First-principles data

MgSe (space group R3m) | DFT-PBEsol | softest optical mode frequency at q = 0 (negative if unstable) 35.06 cm⁻¹ | ε_∞ (isotropic average) 4.756 | mean long-wavelength refractive index 2.181 | optical anisotropy Δn (n_e − n_o) 0.024 [lab value: MgSe (halite type, Fm-3m): refractive index = 2.48 (at 589 nm); MgSe (rock salt, Fm-3m): electronic permittivity = 5.9]
MnFeAl2 (space group #123), ISPIN = 1 | DFT (r2SCAN) | V/N 11.8 A^3/atom
Sc2Ga9Al (space group P4/mmm) | DFT (r2SCAN) | heat of formation -0.27 eV atom⁻¹
Fe4Nb2O9 (space group Cc) | r2SCAN+U | heat of formation -2.21 eV atom⁻¹